- Y1.5In4.5WO12 [R-3], random alloy: r²SCAN enthalpy of mixing 9.3 meV/atom, enthalpic interaction parameter 0.157 eV per shared site, ρ 7.08 g/cm3, departure of the cell volume from Vegard's law (positive if larger) 0.4 %
- intermetallic ZrRuNiZn [F4̄3m, #216]: PBEsol lowest zone-centre optic mode frequency (negative when imaginary) 176.1 cm-1, λ_e-ph 0.136, mean free path of electrons at 300 K 14.28 nm
- magnesium tungsten oxide MgWO₄ [C2/c, #15]: HSE06 theoretical single-layer band gap 5.74 eV
- AgInTe2 [P-4m2]: GW (G₀W₀@HSE06) theoretical minimum vertical gap between the valence and conduction bands 0.95 eV, quasi-particle pole strength at the valence band top 0.76, quasiparticle residue at the bottom of the conduction band 0.78, theoretical band gap with SOC 0.76 eV, theoretical min. direct gap (incl. SOC) 0.76 eV; vs measured: AgInTe2 (I-42d): smallest direct gap = 1.12 eV (300 K, absorption), band gap = 1.0 eV
- hafnium zirconium oxide HfZrO₄ [Pc, #7], pair made of Si replacing Hf and La replacing Zr, ordered alloy: HSE06 pair binding energy for E_F at midgap (energy cost of separating the pair) 0.81 eV, pair binding energy for neutral defects (energy cost of separating the pair) 1.01 eV
- indium hafnium fluoride In₂HfF₁₁ [Ibam, #72]: r²SCAN magnetization 0.060 T
- lanthanum tungsten chromium carbide La₂WCrC₃ [Cm, #8]: r²SCAN C11 218 GPa, C12 90.4 GPa, C13 77.2 GPa, C22 185 GPa, C23 36.1 GPa, C33 248 GPa
- BaBi2S6 [P-31m]: HSE06 (remark: doubtful) orientationally averaged effective hole mass (harmonic average) 1.275 m_e
- yttrium thorium arsenide Y₄ThAs₅ [I4/m, #87]: r²SCAN with the coupling to phonons linear specific heat coefficient at the r2SCAN level 5.50 mJ/(mol K²)
- intermetallic BaZnGa [Imm2, #44]: r²SCAN ρλ along the worst axis 40.5 ×10⁻¹⁶ Ω m²
- RuPtP [F-43m], +0.5% biaxial strain in the (110) plane: r²SCAN density of states within about 0.2 eV of the Fermi energy 0.332 states/eV per atom, average Fermi velocity 8.753 10⁵ m/s, elastic strain energy 0.747 meV/atom, average in-plane stress (σ_xx + σ_yy)/2 (tensile > 0) 1.741 GPa
- LiRh [P-6m2]: r²SCAN real part of the dielectric function at 633 nm -7.1, imaginary part of the dielectric function at 633 nm 12
- rock salt NbC [Fm3̄m, #225], dilute Ga dopant: r²SCAN (remark: it replaces Nb) solution energy E_sol at solute saturation 2.54 eV, volume change of the host lattice -1.1 Å³ per solute atom
- rock salt TbAs: HSE06 intrinsic conductivity per unit relaxation time (σ/τ) at T = 300 K 78 ×10¹⁸ per Ω m s, intrinsic conductivity per unit relaxation time (σ/τ) at T = 600 K 79 ×10¹⁸ per Ω m s, intrinsic conductivity per unit relaxation time (σ/τ) at T = 900 K 82 ×10¹⁸ per Ω m s
- tantalum niobium selenide TaNbSe [P4/nmm, #129]: r²SCAN+rVV10 mean atomic volume 18.8 Å^3/atom
- eulytine (Bi₄Si₃O₁₂), neutral Bi vacancy defect, under bismuth-rich conditions: r²SCAN E_f 8.33 eV
- rubidium silver manganese bromide RbAgMnBr₆ [P312, #149]: r²SCAN+U+rVV10 avg. Bader charge (Rb) 0.86 e, avg. Bader charge (Ag) 0.73 e, avg. Bader charge (Mn) 1.38 e, avg. Bader charge (Br) -0.50 e
- ThOSe [P4/nmm, #129]: r²SCAN shifted to the HSE06 gap theoretical absorption onset energy minus bandgap 1.09 eV, direct-transition absorption onset at α = 10 × 10⁴ cm⁻¹ 3.59 eV, direct contribution to the absorption coefficient at 589 nm 0.12 per μm, ideal solar cell efficiency for a 0.5 μm thick absorber with direct absorption only 7.8 %
- rock salt BaPo: r²SCAN incompressibility 28 GPa
- magnesium tungsten nitride Mg₃WN₃ [Cmcm, #63]: r²SCAN imaginary part of the interband dielectric function at 3 eV 7.1, imaginary part of the interband dielectric function at 5 eV 6.1
- cadmium mercury zinc telluride CdHg₂Zn₂Te₅ [Imm2, #44]: r²SCAN ΔE_f -0.40 eV per atom
- Ba(O₂)₃ [C2/c, #15]: r²SCAN mean Ba on-site force constant 84 N/m, mean O on-site force constant 274 N/m
- EuMn2O8 [P-3m1]: r²SCAN+rVV10 EFG V_zz (Mn) 0.96 ×10²¹ V/m², quadrupole asymmetry parameter for manganese 0.00, magnitude of the Mn quadrupole coupling constant 7.63 MHz, highest Mn NQR frequency 2.29 MHz
- rubidium strontium bromide RbSr₃Br₇ [C2/m, #12]: r²SCAN r2SCAN band gap before spin-orbit correction 4.63 eV